Ge2MoO6 in C2/c by r2SCAN+U => C44 31.4 GPa, C55 41.4 GPa, C66 80.1 GPa, C15 1.4 GPa, C25 0.9 GPa, C35 9.6 GPa